DFT results

Formula, Symmetry, Case, Functional, Remark, Result
CuCo5, Cmmm, biaxially strained by +2.25% in the (100) plane, PBEsol+DMFT, -, electronic heat capacity coefficient γ 173.70 mJ/(mol K²)
Sc10Sn3Sb3, P-62m, -, DFT-r2SCAN, -, energy above hull 2 meV/atom; cohesive energy 4.47 eV/atom; states at Fermi level 0.73 per eV per atom; unenhanced Sommerfeld coefficient 27.5 mJ/(mol K²); density 5.26 g/cm³; formation energy with spin-orbit coupling -0.861 eV/atom
Sc8Ge3Se4S, R-3m, -, DFT-r2SCAN, -, energy above hull 0.0 meV/atom; cohesive energy 5.15 eV/atom; states at Fermi level 0.25 per eV per atom; unenhanced Sommerfeld coefficient 9.6 mJ/(mol K²); density 4.70 g/cm³
Au3Sn5Sb, P2/m, -, DFT-r2SCAN, -, energy above hull 1 meV/atom; cohesive energy 3.34 eV/atom; states at Fermi level 0.32 per eV per atom; unenhanced Sommerfeld coefficient 6.66 mJ/(mol K²); density 9.43 g/cm³; formation energy with spin-orbit coupling -0.120 eV/atom
Li4Ca3O5, R-3m, -, "r2SCAN, harmonic, at constant volume", -, harmonic heat capacity at 298 K by r2SCAN 232 J/(mol K)
Pd3PtIn4, R3, -, DFT-r2SCAN, -, energy above hull 25 meV/atom; cohesive energy 4.02 eV/atom; states at Fermi level 0.30 per eV per atom; unenhanced Sommerfeld coefficient 5.76 mJ/(mol K²); density 11.3 g/cm³; formation energy with spin-orbit coupling -0.560 eV/atom
MoGa3, Pm-3m, -, PBEsol+DMFT, -, electronic heat capacity coefficient γ 18.280 mJ/(mol K²)
amorphous La61Ti39 oxide, -, -, r2SCAN+rVV10, a learned potential made the glass, vibrational entropy at 300 K 2.72 k_B per atom; zero-point energy 60.4 meV/atom
LaY3Se4, P6_3/mmc, -, r2SCAN+rVV10, -, energy above hull 8 meV/atom; cohesive energy 5.60 eV/atom; states at Fermi level 0.49 per eV per atom; unenhanced Sommerfeld coefficient 9.36 mJ/(mol K²); density 6.05 g/cm³
LiCa3Ni8O16, P1, -, "r2SCAN, harmonic, at constant volume", -, harmonic heat capacity at 298 K by r2SCAN 535 J/(mol K)
MgCu9In2, R-3m, -, DFT-r2SCAN, -, energy above hull 57 meV/atom; cohesive energy 3.48 eV/atom; states at Fermi level 0.37 per eV per atom; unenhanced Sommerfeld coefficient 10.6 mJ/(mol K²); density 8.09 g/cm³
TaNb6Ge, R-3m, -, DFT-r2SCAN, -, energy above hull 91 meV/atom; cohesive energy 6.41 eV/atom; states at Fermi level 0.76 per eV per atom; unenhanced Sommerfeld coefficient 14.32 mJ/(mol K²); density 9.56 g/cm³; formation energy with spin-orbit coupling -0.104 eV/atom